DFT results

DFT-r2SCAN predicts that HfBe (Cmcm) has a states at Fermi level with spin-orbit coupling of 0.87 per eV per atom and a cohesive energy with spin-orbit coupling of 5.02 eV/atom.

DFT-r2SCAN predicts that orthorhombic NaReO2F2 (Cmcm, #63) has a states at Fermi level with spin-orbit coupling of 0.18 per eV per atom.

DFT-r2SCAN gives orthorhombic In3Ga3Sn8 (Immm, #71) a states at Fermi level with spin-orbit coupling of 0.49 per eV per atom.

DFT-r2SCAN predicts that orthorhombic HfTaB3 (Cmcm, #63) has a states at Fermi level with spin-orbit coupling of 0.13 per eV per atom and a cohesive energy with spin-orbit coupling of 7.40 eV/atom.

r2SCAN+rVV10 gives monoclinic LaPaTe4 (P21/m, #11) a states at Fermi level with spin-orbit coupling of 0.35 per eV per atom.

DFT-r2SCAN predicts that monoclinic MgTa6C3S6 (C2/m, #12) has a states at Fermi level with spin-orbit coupling of 0.22 per eV per atom and a cohesive energy with spin-orbit coupling of 6.57 eV/atom.

DFT-r2SCAN predicts that tetragonal Ni15ZnSn4 (P4/mmm, #123) has a states at Fermi level with spin-orbit coupling of 0.61 per eV per atom.

DFT-r2SCAN gives cubic HfTiMoNi (F-43m, #216) a states at Fermi level with spin-orbit coupling of 0.47 per eV per atom.

DFT-r2SCAN gives cubic LaRuSn3 (Pm-3n, #223) a states at Fermi level with spin-orbit coupling of 0.51 per eV per atom.

r2SCAN+rVV10 gives La4Bi2PTe (P2/m) a states at Fermi level with spin-orbit coupling of 0.32 per eV per atom.

DFT-r2SCAN predicts that monoclinic Pd12Ag5Au (C2/m, #12) has a states at Fermi level with spin-orbit coupling of 0.99 per eV per atom.

DFT-r2SCAN gives cubic HfRhPdCu (F-43m, #216) a states at Fermi level with spin-orbit coupling of 0.44 per eV per atom.

DFT-r2SCAN gives tetragonal La2Pd2Pt4P (I4/mmm, #139) a states at Fermi level with spin-orbit coupling of 0.37 per eV per atom.

r2SCAN+rVV10 predicts that orthorhombic CsNiUS3 (Cmcm, #63) has a states at Fermi level with spin-orbit coupling of 0.29 per eV per atom.

DFT-r2SCAN predicts that rhombohedral Ca3PdPt6B2 (R-3m, #166) has a states at Fermi level with spin-orbit coupling of 0.20 per eV per atom.

DFT-r2SCAN predicts that tetragonal WFe3Ni12 (P4/mmm, #123) has a states at Fermi level with spin-orbit coupling of 0.57 per eV per atom and a cohesive energy with spin-orbit coupling of 4.84 eV/atom.

DFT-r2SCAN gives hexagonal CaYPt (P-62m, #189) a states at Fermi level with spin-orbit coupling of 1.03 per eV per atom and a cohesive energy with spin-orbit coupling of 4.61 eV/atom.

DFT-r2SCAN gives tetragonal Ni12Ge3Sb (P4/mmm, #123) a states at Fermi level with spin-orbit coupling of 0.32 per eV per atom.

DFT-r2SCAN predicts that hexagonal Hf6AlP2 (P-62m, #189) has a states at Fermi level with spin-orbit coupling of 0.23 per eV per atom and a cohesive energy with spin-orbit coupling of 5.94 eV/atom.

DFT-r2SCAN predicts that tetragonal Hf3Ru2Ir (P4/mmm, #123) has a states at Fermi level with spin-orbit coupling of 0.42 per eV per atom and a cohesive energy with spin-orbit coupling of 7.01 eV/atom.

DFT-r2SCAN predicts that hexagonal Hf3PtCu2Zn3 (P-62m, #189) has a states at Fermi level with spin-orbit coupling of 0.63 per eV per atom and a cohesive energy with spin-orbit coupling of 4.35 eV/atom.

DFT-r2SCAN gives rhombohedral CaLa2Pt (R3m, #160) a states at Fermi level with spin-orbit coupling of 0.68 per eV per atom and a cohesive energy with spin-orbit coupling of 4.33 eV/atom.

DFT-r2SCAN gives orthorhombic NiPt (Pmmm, #47) a states at Fermi level with spin-orbit coupling of 1.19 per eV per atom and a cohesive energy with spin-orbit coupling of 4.88 eV/atom.

DFT-r2SCAN predicts that orthorhombic MgIrZn (Imma, #74) has a states at Fermi level with spin-orbit coupling of 0.55 per eV per atom and a cohesive energy with spin-orbit coupling of 3.57 eV/atom.